First-principles data

Ba2NiBi5 [I4mm] by r2SCAN+rVV10 → g(EF) 0.46 per eV per atom
LaYZn2Ge2 [P63/mmc] by r2SCAN → g(EF) 0.42 per eV per atom
hexagonal Pd2Y [P6/mmm] by r2SCAN → g(EF) 0.48 per eV per atom
La8Rh3Ir [Cm] by r2SCAN → g(EF) 0.93 per eV per atom
monoclinic BaBi2In3 [C2/m] by r2SCAN+rVV10 → g(EF) 0.49 per eV per atom
SrMgZn2In2 [P-3m1] by r2SCAN → g(EF) 0.32 per eV per atom
tetragonal AuB2Rh5Sc2 [P4/mbm] by r2SCAN → g(EF) 0.46 per eV per atom
Ca5Ni15B4 [P63/mmc] by r2SCAN → g(EF) 0.38 per eV per atom
cubic BaGeNi [P2_13] by r2SCAN → g(EF) 0.24 per eV per atom
tetragonal AlHf4Rh [I422] by r2SCAN → g(EF) 0.62 per eV per atom
cubic BiPtS [P2_13] by r2SCAN → g(EF) 0.47 per eV per atom
monoclinic As2Ba2Pt [C2/m] by r2SCAN+rVV10 → g(EF) 0.40 per eV per atom
tetragonal Mg3RhSc4 [P4/mmm] by r2SCAN → g(EF) 0.79 per eV per atom
rhombohedral Au8MgPd6 [R-3] by r2SCAN → g(EF) 0.28 per eV per atom
tetragonal AgF11Pt2 [I4/mcm] by r2SCAN → g(EF) 0.68 per eV per atom
tetragonal AuRuY2 [P4/mmm] by r2SCAN → g(EF) 0.54 per eV per atom
hexagonal FeSb2Sc6 [P-62m] by r2SCAN → g(EF) 0.65 per eV per atom
TiSnSe3 [P21/m] by r2SCAN+rVV10 → g(EF) 0.23 per eV per atom
MgWRu2 [Fm-3m] by r2SCAN → g(EF) 0.10 per eV per atom
monoclinic Ag2Au8Zn [C2/m] by r2SCAN → g(EF) 0.25 per eV per atom
Ag2AlTeSe4 [P1] by r2SCAN+rVV10 → g(EF) 0.37 per eV per atom
tetragonal GeLaNiSi2 [I4mm] by r2SCAN → g(EF) 0.21 per eV per atom
monoclinic Ag6Au2In [C2/c] by r2SCAN → g(EF) 0.25 per eV per atom
orthorhombic Ge5La [Immm] by r2SCAN → g(EF) 0.43 per eV per atom
rhombohedral Au4Ba8Pt [R-3m] by r2SCAN → g(EF) 0.58 per eV per atom
hexagonal MoNb3S6 [P6_322] by r2SCAN → g(EF) 0.093 per eV per atom
tetragonal As3La2MgPd4 [P-4m2] by r2SCAN → g(EF) 0.46 per eV per atom
La6Co2Ru [C2/m] by r2SCAN → g(EF) 0.73 per eV per atom
tetragonal Au4Ta [I4/mmm] by r2SCAN → g(EF) 0.40 per eV per atom
trigonal Rh3Si2 [P-3m1] by r2SCAN → g(EF) 0.23 per eV per atom
Sr2RhIrN2 [Pmmm] by r2SCAN → g(EF) 0.31 per eV per atom
hexagonal Ho5In3 [P6_3/mcm] by r2SCAN → g(EF) 1.15 per eV per atom